Crystal & Space group & Theory & Remark & Result \\
\hline
HfZrS$_2$Te$_2$ & P2/m & r2SCAN+D3(BJ)-ATM & - & volume of the conventional unit cell 162.9 Å³; number of formula units Z 1 \\
YNiCoO$_4$ & Pnma & r2SCAN+U & - & unit cell volume (28 atoms) 345.0 Å³ \\
CaTiO$_3$ & P4mm & DFT-PBEsol & doubtful: it relaxed to a cell whose proportions differ from the given one's by over 8% & cell volume V 58.36 Å³; number of formula units Z 1; volume per atom 11.67 Å³ \\
Sm$_3$Co$_9$Ga$_2$Si$_4$ & Cmmm & DFT-PBE & - & volume of the conventional unit cell 520.2 Å³; number of formula units Z 2 \\